DFT results

Crystal  Symmetry  System  Theory  Remark  Result
Pd3Se  Cmcm  -  r²SCAN  -  mean atoms-in-molecules (AIM) charge on Pd 0.03 e; mean atoms-in-molecules (AIM) charge on Se -0.09 e
WLaRaKO$_6$  F$\bar{4}$3m, no. 216  -  r²SCAN  -  E(VB) − E(VB−1) 0.00 eV
silver magnesium fluoride (Ag$_4$MgF$_6$)  P4/mnc, no. 128  -  r²SCAN  -  calculated E$_g$ (direct) 1.26 eV
magnesium tungsten nitride (Mg$_3$WN$_3$)  Cmcm, no. 63  (001) slab, 4.4 Å thick film  HSE  -  calculated lowest direct bandgap 0.774 eV
potassium copper phosphide (K$_3$Cu$_3$P$_2$)  R$\bar{3}$m, no. 166  hole carriers  r2SCAN+SOC  The undoped crystal's own electrons and holes change the coefficient by 10 μV/K or more up to 10¹⁸ per cm³ at 900 K, and the second set's often at heavier doping and lower temperature too. Those values hang on the gap, and on giving electrons and holes the same relaxation time. r2SCAN usually makes a gap too narrow. HSE06 gives these bands a gap of 2.08 eV  highest power factor normalised by the relaxation time at room temperature 19 ×10¹⁰ W/(m K² s); highest power factor normalised by the relaxation time at 600 K 37 ×10¹⁰ W/(m K² s); highest power factor normalised by the relaxation time at 900 K 41 ×10¹⁰ W/(m K² s)
KNb13O33  C2/m  -  r²SCAN  -  heat of formation -2.88 eV/atom
NbCs$_2$O$_4$H  Cmc2$_1$, no. 36  -  r²SCAN  -  electron effective mass 0.58 m_e
Ho-Mg-Pt compound HoMgPt  P$\bar{6}$2m, no. 189  -  r²SCAN  4f moments left out  magnetic moment 0.00 μ_B/atom
LaMgCuP2  P3m1  at 300 K  r²SCAN  -  upper cut-off frequency enclosing 50% of the integrated spectral thermal conductivity κ(ω) for 100 nm grains 73 1/cm; upper cut-off frequency enclosing 90% of the integrated spectral thermal conductivity κ(ω) for 100 nm grains 238 1/cm
L12 IrMn$_3$(110) slab  -  -  r²SCAN  -  surface energy per unit area 2.18 J/m^2
MgCdS2  Pna21  -  r²SCAN  without LO-TO splitting  highest Γ-point phonon frequency 351 1/cm
iron nickel zinc antimonide (Fe$_5$Ni$_2$ZnSb$_{16}$)  P2/m, no. 10  (10$\bar{2}$) slab  r²SCAN  -  surface energy per unit area 0.86 J/m^2
3C-silicon carbide  F$\bar{4}$3m, no. 216  carbon–vacancy complex (CSi–VSi)  HSE  C_Si–v_Si can rearrange into a lower defect; shallow levels aren't counted  lowest stable net charge -1 e
ZrW2O8  Pmn21  -  r²SCAN  -  elastic constant C$_{44}$ 42.9 GPa; elastic constant C$_{55}$ 12.8 GPa; elastic constant C$_{66}$ 31.6 GPa
TaNb2Se4S2  Cm  -  r2SCAN+rVV10  -  elastic constant C$_{46}$ 0.8 GPa
As$_4$Te$_4$SeS  P2/m, no. 10  -  rVV10  -  minimum optical phonon frequency ω$_{min}$ at the Γ point (imaginary modes negative) -32.12 1/cm
LiVO$_4$C  P2$_1$/c, no. 14  -  r2SCAN+U  -  heat of formation -2.10 eV/atom
ScAsO3  R3m  -  SCAN  -  volume per atom 14.5 Å³/atom
monoclinic MoK2RbS4  C2, no. 5  -  HSE  -  calculated bandgap energy 0.29 eV
gold zinc antimonide (Au$_2$ZnSb)  R$\bar{3}$m, no. 166  -  r²SCAN  -  electron occupation of the 5p subshell per antimony atom 3.5; Sb 5p-band center vs. E$_F$ (occupied states) -3.52 eV
lanthanum iridium germanide (LaIr$_4$Ge$_2$)  P4$_2$/mnm, no. 136  -  r²SCAN  -  electron occupation of the 4s subshell per germanium atom 1.3; Ge 4s-band center vs. E$_F$ (occupied states) -9.96 eV; electron occupation of the 4p subshell per germanium atom 2.8; Ge 4p-band center vs. E$_F$ (occupied states) -4.44 eV
V$_2$CsSbO$_8$  P2$_1$/c, no. 14  -  r²SCAN  -  heat of formation -2.26 eV/atom
sodium neptunium plutonium sulfide (Na$_3$Np$_3$PuS$_8$)  R$\bar{3}$m, no. 166  -  r²SCAN  -  electronic density of states N(E$_F$) with SO coupling 0.45 per eV per atom
cadmium chromium aluminum oxide (Cd$_2$CrAl$_3$O$_8$)  R$\bar{3}$m, no. 166  -  GGA-PBEsol  -  magnetic moment 0.21 μ_B/atom
Fm-3m Li2Te(111) on P-1 Bi4O7(010)  -  -  r2SCAN+rVV10 with HSE06 band edges  -  valence band offset (Li$_2$Te relative to Bi$_4$O$_7$) 1.31 eV; conduction band offset (Li$_2$Te relative to Bi$_4$O$_7$) 2.14 eV
SnSiO$_4$  Cmmm, no. 65  -1% uniaxial strain parallel to [001]  RS-DDH  -  calculated bandgap energy 4.87 eV
BaSrAu2AsP  C2221  -  PET-MAD-S 1.6 (machine-learned potential)  -  volume per atom 25.5 Å³/atom
calcium iron ruthenium oxide (CaFeRuO$_4$)  Pnma, no. 62  -  r2SCAN+U  -  heat of formation -1.92 eV/atom
potassium cerium magnesium selenide (K$_2$CeMgSe$_4$)  P2/m, no. 10  -  r2SCAN+rVV10  -  calculated E$_g$ (direct) 1.05 eV
tristrontium silicate  P4/ncc, no. 130  -  a calculation of Ce³⁺'s light (r2SCAN+U ΔSCF and a learned potential's force constants)  -  spectral width of each of the two Ce³⁺ luminescence bands at room temperature 294 meV
Ca-Y-Ag compound CaYAg  I4mm, no. 107  -  r²SCAN  -  bulk modulus B 32.4 GPa
CuAu-ordered Ga$_2$SbAs  -  gallium vacancy defect (VGa)  r2SCAN+rVV10 with HSE06 band edges  further charges may be stable  (1+/1-) level relative to the valence band maximum 0.04 eV; (1+/1-) level's depth below the conduction band minimum 0.63 eV; (1-/2-) level relative to the valence band maximum 0.47 eV; (1-/2-) level's depth below the conduction band minimum 0.19 eV